formula & symmetry & theory & p-type Fermi level limit above E_v [eV] & n-type doping limit (E_CBM − E_F) [eV] \\
\hline
AgMg2InSe4 & Pmn21 & the study of doping limits (r²SCAN, against HSE06's band edges) & 0.76 & 0.24 \\